| Compound | Symmetry | Theory | Result |
|---|---|---|---|
| antifluorite Li₂S | - | r2SCAN shifted to the HSE06 gap | photon energy hν at the 10 per micron onset of direct absorption 5.71 eV; direct optical absorption coefficient α at λ = 589 nm 0.00 per μm; η_max of an ideal 0.5 μm thick solar cell (direct transitions only) 0.0 % |
| cubic KCaIrH₆ (potassium calcium iridium hydride) | F-43m | r2SCAN shifted to the HSE06 gap | photon energy hν at the 10 per micron onset of direct absorption 5.52 eV; direct optical absorption coefficient α at λ = 589 nm 0.00 per μm; η_max of an ideal 0.5 μm thick solar cell (direct transitions only) 0.0 % |
| cubic RaAt₂ | Fm-3m | r2SCAN shifted to the HSE06 gap + spin-orbit coupling | photon energy hν at the 10 per micron onset of direct absorption 3.65 eV; direct optical absorption coefficient α at λ = 589 nm 0.00 per μm; η_max of an ideal 0.5 μm thick solar cell (direct transitions only) 5.6 % |
| cubic Cu₃Co₃Te₂O₁₂ | I2₁3 | r2SCAN+U shifted to the HSE06 gap | photon energy hν at the 10 per micron onset of direct absorption 2.87 eV; direct optical absorption coefficient α at λ = 589 nm 0.00 per μm; η_max of an ideal 0.5 μm thick solar cell (direct transitions only) 5.6 % |
| ThO2 | Fm-3m | r2SCAN shifted to the HSE06 gap | photon energy hν at the 10 per micron onset of direct absorption 7.01 eV; direct optical absorption coefficient α at λ = 589 nm 0.00 per μm; η_max of an ideal 0.5 μm thick solar cell (direct transitions only) 0.0 % |
| cubic Lu₃Ga₅O₁₂ (lutetium gallium oxide) | Ia-3d | r2SCAN shifted to the HSE06 gap | photon energy hν at the 10 per micron onset of direct absorption 6.07 eV; direct optical absorption coefficient α at λ = 589 nm 0.00 per μm; η_max of an ideal 0.5 μm thick solar cell (direct transitions only) 0.0 % |
| cubic Sr₂ZrTiO₆ (strontium zirconium titanium oxide) | Fm-3m | r2SCAN shifted to the HSE06 gap | photon energy hν at the 10 per micron onset of direct absorption 4.68 eV; direct optical absorption coefficient α at λ = 589 nm 0.00 per μm; η_max of an ideal 0.5 μm thick solar cell (direct transitions only) 0.0 % |
| triclinic Na(NO₃)₂(O₂) | P-1 | r2SCAN+rVV10 shifted to the HSE06 gap | photon energy hν at the 10 per micron onset of direct absorption 0.78 eV; direct optical absorption coefficient α at λ = 589 nm 0.067 per μm |
| Cs2TlAlF6 | Fm-3m | r2SCAN shifted to the HSE06 gap | photon energy hν at the 10 per micron onset of direct absorption 7.02 eV; direct optical absorption coefficient α at λ = 589 nm 0.00 per μm; η_max of an ideal 0.5 μm thick solar cell (direct transitions only) 0.0 % |
| cubic Ba₂PtZrO₆ (barium platinum zirconium oxide) | Fm-3m | r2SCAN shifted to the HSE06 gap | photon energy hν at the 10 per micron onset of direct absorption 4.52 eV; direct optical absorption coefficient α at λ = 589 nm 0.00 per μm; η_max of an ideal 0.5 μm thick solar cell (direct transitions only) 0.7 % |